DFT results

At the PET-OMAD-S (machine-learned potential) level, NaZn2AlSe4 (sodium zinc aluminum selenide) (P1) shows a unit cell volume of 387.9 Å³, a number of atoms in the cell of 16 and a volume per atom of 24.24 Å³.
At the PBEsol level, SnGeSe4 (Cmmm) shows a volume of the conventional unit cell of 308.4 Å³ and a number of atoms in the cell of 12.
At the r2SCAN level, sodium carbide (I41/amd) shows a unit-cell volume of 399.5 Å³, a number of formula units Z of 4 and a volume per atom of 24.97 Å³.
At the PBE+U level, Mg5Mn2O8 (magnesium manganese oxide) (Immm) shows a unit cell volume of 313.5 Å³ and a number of atoms in the cell of 30.
At the PET-OMat-S (machine-learned potential) level, Al5As2Sb3 (R-3m) shows a cell volume V (hexagonal axes) of 649.4 Å³, a number of formula units Z of 3 and a volume per atom of 21.65 Å³.
At the r²SCAN+D3(BJ) level, Sb8S6Te5Se (Pm) shows a volume of the conventional unit cell of 579.0 Å³, a number of atoms in the cell of 20 and a volume per atom of 28.95 Å³.
At the r²SCAN+rVV10 level, CoPtCu2Au7O2 (R3m) shows a unit cell volume (hexagonal axes) of 559.6 Å³ and a number of atoms in the cell of 39.
At the LDA+U level, Sr2HfTiO6 (strontium hafnium titanium oxide) (Amm2) (remark: doubtful) shows a conventional cell volume of 251.6 Å³, a number of atoms in the cell of 20 and a volume per atom of 12.58 Å³.
At the HSE06 level, ZnNi9O10 (zinc nickel oxide) (P-1) shows a conventional cell volume (Z = 1) of 183.4 Å³ and a volume per atom of 9.170 Å³.
At the PBEsol level, Pt5SnSi (platinum tin silicide) (P4/mmm) shows a cell volume V (Z = 1) of 110.1 Å³.
At the r²SCAN+rVV10 level, LiBCl4 (P-42c) shows a unit cell volume of 269.2 Å³, a number of atoms in the cell of 12 and a volume per atom of 22.43 Å³.
At the EAM (force field) level, CoAl2 intermetallic (I4/mmm) (remark: doubtful: it relaxed to a cell whose proportions differ from the given one's by over 8%) shows a conventional cell volume (Z = 2) of 91.22 Å³ and a volume per atom of 15.20 Å³.
According to r2SCAN, Ti4MoC5 (titanium molybdenum carbide) (P63/mmc) has a unit cell volume of 202.2 Å³, a number of atoms in the cell of 20 and a volume per atom of 10.11 Å³.
According to PET-OMat-S (machine-learned potential), GaInSbAs (Cm) has a unit cell volume of 478.5 Å³ and a number of atoms in the cell of 16.
At the PBEsol level, LaFeGa3 (I4mm) shows a unit cell volume of 188.4 Å³ and a number of formula units Z of 2.
According to HSE06, Ag2GaAlS4 (I-4) has a cell volume of 345.1 Å³ and a number of atoms in the cell of 16.